Simulation summary

Within DFT-r2SCAN, a largely disordered BaIr electrode on Al₂O₃, with 4.5 interfacial O atoms per nm² (remark: a learned potential made the glass; this method failed its lab check) is found to have a Φm,eff of 3.395 eV.
N_Zn in GaZn₂PN₄ (space group I-4) (position 2a, x/a = 0, y/b = 0, z/c = 0) was studied in r2SCAN with HSE06 band edges (remark: further charges may be stable), where its zero-phonon line (ZPL) for electron capture at q = +1 equals 2.35 eV, its Franck–Condon relaxation energy on electron trapping by the +1 charge state equals 0.76 eV, its mean phonon energy Eph for capture of an electron by the +1 charge state equals 70 meV, its lower bound on the electron–phonon coupling strength (Huang–Rhys S) for electron capture at defect charge +1 equals 10.9, its classical ΔEb for nonradiative electron capture at charge +1 equals 0.82 eV and its luminescence band maximum for radiative capture of an electron by the defect with charge +1 equals 1.58 eV.
Within r2SCAN shifted to the HSE06 gap with spin–orbit coupling, CH₃NH₃SnI₃ (space group Pm) is found to have a calculated optical absorption onset relative to Eg of 0.01 eV, a lowest photon energy with direct absorption coefficient α_dir ≥ 10 μm⁻¹ of 1.61 eV, a direct absorption coefficient at 589 nm of 23 per μm and a maximum theoretical PV efficiency for a 0.5-micrometer-thick absorber (direct absorption only) of 11.8 %.
Within DFT-r2SCAN, TaSr₃O₆ (space group C2/m) is found to have a total spin moment (SOC included) of 1.00 μB per formula unit.
Within DFT-r2SCAN, ZnMg₂O₃ (space group Immm) (temperature: 300) is found to have a lattice thermal conductivity along [001] at 300 K obtained by solving the BTE with r2SCAN force constants of 15.37 W m⁻¹ K⁻¹.
Within DFT-r2SCAN, Ga₅CuS₈ (space group P-42m) is found to have a Frohlich constant for electrons of 0.546, a polaron binding energy for electrons of 20 meV, an electron polaron mass of 0.26 mₑ, a hole Fröhlich coupling constant of 1.80 and a h⁺ polaron binding energy of 67 meV.
Within DFT-r2SCAN, Ni₄Zr (space group Imma) is found to have a ρλ along the worst axis of 39.8 ×10⁻¹⁶ Ω m² and a spin polarization of the current of -5 %.
ordered Hf₀.₅Zr₀.₅Ni₂ (space group F-43m) was studied in DFT-r2SCAN, where its atomic volume equals 13.6 Å^3/atom.
Within DFT-r2SCAN, BaAlGe3 (space group Fmm2) is found to have an atomic volume of 23.3 Å^3/atom.
Within mBEEF, Pd substituting for Ni in Fe6Co3PtNi2 (space group P4/mmm) (25% Pd) is found to have an average DOS within approximately ±0.4 eV of the Fermi level of 0.642 states/eV per atom, a spin polarization near EF of -58.40 %, a total spin moment per cell of 49.04 Bohr magnetons and a highest spin moment of any atom of 3.036 Bohr magnetons.
Ti₅ZrC₃ (space group C2/m) was studied in DFT-r2SCAN, where its bulk modulus equals 185 GPa.
La2MnTaN5 (space group Cmc21) was studied in DFT-r2SCAN, where its net magnetization equals 0.03 μ_B/atom.
Within DFT-r2SCAN, Cu₇Ge₃ (space group C2/m) is found to have a R(450 nm) of 61 %, a R(550 nm) of 68 %, a R(633 nm) of 72 % and a R(650 nm) of 73 %.
Within r2SCAN+rVV10, Sb₂Te₃ (space group C2/m) is found to have an average QTAIM charge of Sb of 0.56 e and an average QTAIM charge of Te of -0.37 e.
Zn₈Cu₃Zr₃ (space group Immm) was studied in DFT-r2SCAN, where its intraband plasma frequency equals 3.45 eV, its r.m.s. Fermi speed equals 3.94 ×10⁵ m/s, its figure of merit ρ0λ equals 17.3 ×10⁻¹⁶ Ω m², its lowest free-carrier plasma energy equals 2.95 eV, its maximum Drude plasma frequency equals 3.84 eV and its ρλ product along the best axis equals 14.7 ×10⁻¹⁶ Ω m².
Fm-3m LiCl(100) on F-43m LiZnN(110) was studied in r2SCAN+rVV10, where its separation work equals 0.484 J m⁻², its minimum distance across the interface d_min equals 1.96 angstrom and its interfacial dipole shift equals 0.286 eV.
Within DFT-r2SCAN, Ru₈Mo (space group I4/mmm) is found to have a net magnetization of 0.00 μ_B/atom.
CuRb₂Cl₃ (space group Pnma) was studied in r2SCAN+rVV10, where its isochoric specific heat capacity (298 K) equals 0.425 kJ/(kg K).
SnZn₂Ba₂ (space group Cmmm) was studied in DFT-r2SCAN, where its imaginary part of the interband dielectric function at 3 eV equals 8.7 and its imaginary part of the interband dielectric function at 5 eV equals 4.2.
Within r2SCAN+D3(BJ), V₄SSe₆Te (space group Cm) is found to have a mean V-site bond distance (CN = 6) of 2.500 angstrom.
Li3TaO4 (space group C2/m) (-2% biaxial strain in the (001) plane) was studied in DFT-PBEsol, where its lowest optical-branch frequency at the BZ center (negative for an imaginary mode) equals 119.1 cm^-1, its ⟨ε∞⟩ equals 4.067 and its direction-averaged n(0) equals 2.017.
Zn₅Zr₃ (space group Cmmm) was studied in DFT-r2SCAN, where its DOS(EF) equals 0.38 per eV per atom.
Fm-3m BaF2(111) on Pm-3m SrTiO3(110) was studied in r2SCAN+rVV10 with HSE06 band edges, where its valence-band offset (BaF₂ minus SrTiO₃) equals -2.92 eV and its conduction-band offset (BaF₂ minus SrTiO₃) equals 2.58 eV.
Within DFT-HSE06, Al₈FeMg₃Si₁₀O₃₆ (space group C2) is found to have a calculated Eg^dir of 4.23 eV.